| Compound | Symmetry | Case | Theory | Result | measured |
|---|---|---|---|---|---|
| behierite (TaBO4) | - | - | r2SCAN, harmonic | r2SCAN ratio of the top to the bottom of the first phonon gap (1 if gapless) 1.04; r2SCAN ZPE 101.3 meV/atom; phonon entropy at 298 K calculated with r2SCAN 70.2 J/(mol K); CV(298 K) from r2SCAN harmonic phonons 88.8 J/(mol K) | - |
| BaCsSb | P63/mmc | element: Ba | r2SCAN+rVV10, harmonic | r2SCAN ratio of the top to the bottom of the first phonon gap (1 if gapless) 1; r2SCAN ZPE 12.7 meV/atom; phonon entropy at 298 K calculated with r2SCAN 163.5 J/(mol K); Ba phonon band center from r2SCAN 70 1/cm; barium mean force constant ⟨F⟩ calculated with r2SCAN 44 N/m; one-dimensional root-mean-square displacement of barium at 0 K from r2SCAN 0.0453 Å | - |
| CuPt2Li | R-3m | - | r2SCAN, harmonic | r2SCAN ratio of the top to the bottom of the first phonon gap (1 if gapless) 1.1; r2SCAN ZPE 34.7 meV/atom; phonon entropy at 298 K calculated with r2SCAN 132.0 J/(mol K) | - |
| AgPtBa2 | Amm2 | - | r2SCAN, harmonic | r2SCAN ratio of the top to the bottom of the first phonon gap (1 if gapless) 1; r2SCAN ZPE 12.9 meV/atom; phonon entropy at 298 K calculated with r2SCAN 216.4 J/(mol K) | - |
| Sr4Pt4GeP3 | R3 | - | r2SCAN, harmonic | r2SCAN ratio of the top to the bottom of the first phonon gap (1 if gapless) 1.08; r2SCAN ZPE 29.3 meV/atom; phonon entropy at 298 K calculated with r2SCAN 450 J/(mol K) | - |
| wurtzite BeO | P63mc | - | r2SCAN, harmonic | r2SCAN ratio of the top to the bottom of the first phonon gap (1 if gapless) 1.07; r2SCAN ZPE 117.2 meV/atom; phonon entropy at 298 K calculated with r2SCAN 13.4 J/(mol K) | standard entropy = 14 J/(mol K) (hexagonal) |
| RaIn2Po4 | I422 | - | r2SCAN, harmonic | r2SCAN ratio of the top to the bottom of the first phonon gap (1 if gapless) 1.24; r2SCAN ZPE 14.1 meV/atom; phonon entropy at 298 K calculated with r2SCAN 385.0 J/(mol K) | - |
| Tl4OHCl3 | P1 | - | r2SCAN, harmonic | r2SCAN ratio of the top to the bottom of the first phonon gap (1 if gapless) 1.22; r2SCAN ZPE 48.3 meV/atom; phonon entropy at 298 K calculated with r2SCAN 445.5 J/(mol K) | - |
| Heusler Pd2HfAl | Fm-3m | - | r2SCAN, harmonic | r2SCAN ratio of the top to the bottom of the first phonon gap (1 if gapless) 1.52; r2SCAN ZPE 24.9 meV/atom; phonon entropy at 298 K calculated with r2SCAN 160.4 J/(mol K); CV(298 K) from r2SCAN harmonic phonons 95.6 J/(mol K) | - |
| L21 InZrPd2 | - | - | r2SCAN, harmonic | r2SCAN ratio of the top to the bottom of the first phonon gap (1 if gapless) 1; r2SCAN ZPE 21.0 meV/atom; phonon entropy at 298 K calculated with r2SCAN 172.4 J/(mol K) | - |
| Ga2ZnGeN4 | Pmn21 | element: Ge | r2SCAN+rVV10, harmonic | r2SCAN ratio of the top to the bottom of the first phonon gap (1 if gapless) 1.45; r2SCAN ZPE 78.4 meV/atom; phonon entropy at 298 K calculated with r2SCAN 130.4 J/(mol K); Ge phonon band center from r2SCAN 286 1/cm; germanium mean force constant ⟨F⟩ calculated with r2SCAN 460 N/m; one-dimensional root-mean-square displacement of germanium at 0 K from r2SCAN 0.0324 Å | - |
| BeSiO3 | Aem2 | - | r2SCAN, harmonic | r2SCAN ratio of the top to the bottom of the first phonon gap (1 if gapless) 1; r2SCAN ZPE 108.0 meV/atom; phonon entropy at 298 K calculated with r2SCAN 55.0 J/(mol K) | - |
| KNa2AgBr4 | I-4m2 | element: Ag | r2SCAN+rVV10, harmonic | r2SCAN ratio of the top to the bottom of the first phonon gap (1 if gapless) 1.07; r2SCAN ZPE 18.4 meV/atom; phonon entropy at 298 K calculated with r2SCAN 381.6 J/(mol K); Ag phonon band center from r2SCAN 48 1/cm; silver mean force constant ⟨F⟩ calculated with r2SCAN 19 N/m; one-dimensional root-mean-square displacement of silver at 0 K from r2SCAN 0.0634 Å | - |
| Zn2GeSiN4 | Pc | element: Ge | r2SCAN+rVV10, harmonic | r2SCAN ratio of the top to the bottom of the first phonon gap (1 if gapless) 1.05; r2SCAN ZPE 85.7 meV/atom; phonon entropy at 298 K calculated with r2SCAN 120.8 J/(mol K); Ge phonon band center from r2SCAN 287 1/cm; germanium mean force constant ⟨F⟩ calculated with r2SCAN 466 N/m | - |
| Al6B19O30N5 | R3m | - | r2SCAN, harmonic | r2SCAN ratio of the top to the bottom of the first phonon gap (1 if gapless) 1; r2SCAN ZPE 128.8 meV/atom; phonon entropy at 298 K calculated with r2SCAN 414 J/(mol K) | - |
| purple plague (Al2Au) | - | element: Al | r2SCAN, harmonic | r2SCAN ratio of the top to the bottom of the first phonon gap (1 if gapless) 1.68; r2SCAN ZPE 37.9 meV/atom; phonon entropy at 298 K calculated with r2SCAN 89.1 J/(mol K); Al phonon band center from r2SCAN 254 1/cm; aluminum mean force constant ⟨F⟩ calculated with r2SCAN 106 N/m; one-dimensional root-mean-square displacement of aluminum at 0 K from r2SCAN 0.052 Å | - |